DFT results

| crystal | symmetry | case | method | remark | result | observed |
|---|---|---|---|---|---|---|
| SmRh(110) on top of MoO3(100) | - | - | r2SCAN+rVV10 | - | shortest interatomic distance across the interface 2.04 Å; dipole-induced potential shift at the interface -3.04 eV | - |
| indium(I) tetrafluoroborate (InBF4) | Pnma | - | DFT (r2SCAN) | - | average phonon frequency of the In atoms 50 cm-1; average phonon frequency of the B atoms 889 cm-1; average phonon frequency of the F atoms 321 cm-1 | - |
| C20H24CoN14O4 | P-1 | - | r2SCAN+rVV10 | - | bulk modulus 18 GPa | - |
| non-crystalline Si-Mg-Ca-O-N (cation ratio Si:Mg:Ca = 58:34:8, N/(N+O) = 0.24) | - | - | r2SCAN+rVV10 | a learned potential made the glass; this method failed its lab check; its conductivities tend to be low | Allen–Feldman thermal conductivity κAF at T = 600 K 1.27 W/m·K | - |
| Ho3Mn3Ga2Si | P-62m | - | DFT (r2SCAN) | - | elastic modulus c11 137 GPa; elastic modulus c12 38.6 GPa; elastic modulus c13 56.4 GPa; elastic modulus c33 131 GPa; elastic modulus c44 79.9 GPa | - |
| C4H5N2SCl | Cmcm | - | r2SCAN+rVV10 | - | ΔE_hull 220 meV atom⁻¹; cohesive energy (E_coh) 4.50 eV/atom; density 1.51 g/cm3 | - |
| Ti2Ir5GaB2 | P4/mbm | - | DFT (r2SCAN) | - | ⟨q_Bader⟩(Ti) 1.62 e; ⟨q_Bader⟩(Ir) -0.83 e; ⟨q_Bader⟩(Ga) 0.71 e; ⟨q_Bader⟩(B) 0.10 e | - |
| ZrHg2 | I4/mmm | - | DFT (r2SCAN) | - | shear modulus 31 GPa; Young's modulus 84 GPa | - |
| CsGe2SbCl8 | P-1 | - | r2SCAN+rVV10 | - | first-neighbor distance r(Ge–Cl) 2.25 Å; first-neighbor distance r(Sb–Cl) 2.62 Å; first-neighbor distance r(Cs–Cl) 3.53 Å | - |
| MgCrSn4 | I4/mcm | - | DFT (r2SCAN) | - | Fermi-level density of states g(EF) in the presence of SOC 0.50 per eV per atom | - |
| Hf2Cu3Ga | Fmmm | - | DFT (r2SCAN) | - | imaginary part of the interband dielectric function at 0.5 eV 55; imaginary part of the interband dielectric function at 0.75 eV 29; imaginary part of the interband dielectric function at 1 eV 24; imaginary part of the interband dielectric function at 1.25 eV 20; imaginary part of the interband dielectric function at 1.5 eV 18; imaginary part of the interband dielectric function at 2 eV 16 | - |
| Rh4Si3P | Pm | - | DFT (r2SCAN) | - | CIELAB lightness L* 74; a* value -1; CIELAB b* -1; C*ab 2 | - |
| Pd3Pt2NiGe3 | Pm | Ir substituting for Pt (Ir_Pt) (4-fold site), substituted fraction x = 1/8 | DFT (r2SCAN) | - | substitutional energy 0.57 eV | - |
| FeRhPd2Pt2 | Pmc21 | - | DFT (r2SCAN) | - | theoretical E_gap 0.00 eV | - |
| LaPdSbO6 | P312 | - | DFT (r2SCAN) | - | me* 2.40 m0 | - |
| In5Se5Br | Pmn21 | - | r2SCAN+rVV10 | - | B/G 2.08; speed of longitudinal sound waves 3.18 km/s; transverse wave speed cT 1.72 km/s; average acoustic velocity 1.92 km/s; Debye temperature θD 191 K; minimum lattice thermal conductivity 0.41 W/m·K | - |
| SrAlSn2 | P21/m | - | DFT (r2SCAN) | - | ⟨q_Bader⟩(Sr) 1.40 e; ⟨q_Bader⟩(Al) 0.90 e; ⟨q_Bader⟩(Sn) -1.15 e | - |
| In2Si2O7 | C2/m | - | DFT (r2SCAN) | - | density 5.01 g/cm3; decomposition energy (negative if stable) -22 meV atom⁻¹; cohesive energy (E_coh) 5.60 eV/atom | density 5112 kg/m³ |
| Ni2AuAl3 | P4/mmm | - | DFT (r2SCAN) | - | first-neighbor distance r(Ni–Al) 2.48 Å; first-neighbor distance r(Au–Al) 2.78 Å | - |
| Ce2O2(CN2) | P63/mmc | - | r2SCAN shifted to the HSE06 gap | - | RI at 589 nm (polarization ⊥ c) 1.93; nc(589 nm) 2.16 | - |
| N2H9InP2O8 | Fdd2 | holes | HSE06+SOC | The holes are so heavy that they may hop rather than move in bands, which the calculation assumes | absolute Seebeck coefficient S(T = 900 K) at doping level N = 1e+18 cm⁻³ 844 uV/K; absolute Seebeck coefficient S(T = 900 K) at doping level N = 1e+19 cm⁻³ 646 uV/K; absolute Seebeck coefficient S(T = 900 K) at doping level N = 1e+20 cm⁻³ 447 uV/K; absolute Seebeck coefficient S(T = 900 K) at doping level N = 1e+21 cm⁻³ 248 uV/K | - |
| Pd5Zn | P-62m | (10-10) surface, 16.3 Å film | MS-B86bl | - | theoretical E_gap 0.00 eV | - |
| palladium triphosphide (PdP3) | Im-3 | B substituting for P (B_P), substituted fraction x = 1/24 | r2SCAN-L | - | density of states within about 0.4 eV of the Fermi energy 0.388 states/eV per atom | - |
| Mo5Al22(100) surface | Fdd2 | MoAl2 (out of MoAl5) termination above Al (out of MoAl2), Al (out of MoAl5), a half layer of Al, Al, Mo (out of MoAl), Al, Al (out of MoAl), a half layer of Al, MoAl4 (out of MoAl5), MoAl (out of MoAl2), 3 Al (out of MoAl5) and 2 Al | DFT (r2SCAN) | - | work function Φ 4.23 eV | - |